| Compound | Space group | Theory | Result |
|---|---|---|---|
| AgAl₄Cu₂ | R3̄m | PET-OMat-S (machine-learned potential) | volume of the unit cell (hexagonal axes, Z = 3) 355.4 Å³ |
| Cs2CuCl4 | Pnma | rVV10 | unit cell volume (28 atoms) 889.3 Å³; volume per atom 31.76 Å³ |
| CoNi₇Pd₃Pt | Pmm2 | DFT-PBEsol | unit cell volume (Z = 1) 143.7 Å³; volume per atom 11.98 Å³ |
| monoclinic CeO₄P | - | AM05 | volume of the unit cell 299.0 Å³; number of atoms in the cell 24 |
| tetragonal Ag₂CdI₄ | I4̄2m | DFT-r2SCAN | volume of the unit cell 539.0 Å³; number of atoms in the cell 14 |
| LaSn | Cmcm | DFT-PBE | unit cell volume 515.8 Å³; number of atoms in the cell 16 |
| AlFeLa₂Se₆ | Fm3̄m | PET-OMat-S (machine-learned potential) | conventional cell volume 925.5 Å³; number of atoms in the cell 40; volume per atom 23.14 Å³ |
| BeHgGeSe4 | I-4 | DFT-PBEsol | volume of the conventional unit cell 329.0 Å³; number of atoms in the cell 14; volume per atom 23.50 Å³ |